| formula | space group | case | functional | median MFP of heat-carrying phonons [nm] | median velocity of the phonons responsible for heat conduction [km/s] | median τph (heat carriers) [ps] |
|---|---|---|---|---|---|---|
| CdZnSn2Sb4 | I-4 | at 600 K | r2SCAN+rVV10 | 79 | 1.8 | 40 |
| ordered inverse spinel magnesium indium oxide | P4_122, no. 91 | 600 K | r²SCAN | 98 | 3.3 | 22 |
| Fe13Ge3 | Pm-3m, no. 221 | 600 K | r²SCAN | 4.4 | 3.1 | 1.4 |
| alpha-gallium oxide | - | 600 K | r²SCAN | 22 | 3.9 | 4.4 |
| SnW2O8 | P2/c | at 300 K | r²SCAN | 97 | 2.5 | 31 |
| Sc2SiS | R-3m, no. 166 | 300 K | r²SCAN | 25 | 3.2 | 7.0 |
| TiF4 | C2/c | at 300 K | r2SCAN+rVV10 | 4.2 | 2.0 | 2.2 |
| HfMnBa2O6 | Fm-3m, no. 225 | 600 K | r2SCAN+U | 30 | 3.1 | 7.2 |
| TaNiGa | F-43m | at 600 K | r²SCAN | 72 | 2.9 | 22 |
| AgSrO2 | C2/m, no. 12 | 300 K | r²SCAN | 18 | 2.0 | 11 |
| Ge2ON2 | Cmc2_1, no. 36 | 600 K | r²SCAN | 88 | 3.7 | 22 |
| CoMgO2 | P2_1/m, no. 11 | 600 K | r2SCAN+U | 23 | 4.2 | 5.1 |